## Ba5Ir2O10 in C2221, (110) surface, ending in half a plane of Ba4O2 over O, from the bulk band edges
HSE06 hybrid DFT results
conduction band minimum below the vacuum level: 2.26 eV

## tetragonal CrGeSbO$_{6}$ in P4$_{2}$nm, (100) surface plane, terminated by 3 O, with CrGeSb beneath, from the bulk band edges
HSE06 hybrid DFT results
conduction band minimum below the vacuum level: 5.22 eV